DFT results

K2TiO3 (Imm2, no. 44) by HSE06+BSE -> lowest direct exciton binding energy 1.649 eV, first bright exciton energy EX 3.480 eV, refractive index at 589 nm including excitonic effects 1.947
AgAlO2 (P63/mmc) by HSE06+BSE -> lowest direct exciton binding energy 0.324 eV, optical reflectivity at a wavelength of 589 nm 17.72 %, 589 nm refractive index 2.454
GdF3 (P63/m, no. 176) by HSE06+BSE (remark: doubtful) -> lowest direct exciton binding energy 2.384 eV, first bright exciton energy EX 7.882 eV, refractive index at 589 nm including excitonic effects 1.520; vs experiment: GdF3 (Pnma): refractive index 1.581 (at 589 nm, middle principal value)
NaHfPO5 (C2/c, no. 15) by HSE06+BSE -> lowest direct exciton binding energy 1.591 eV, first bright exciton energy EX 5.104 eV, refractive index at 589 nm including excitonic effects 1.814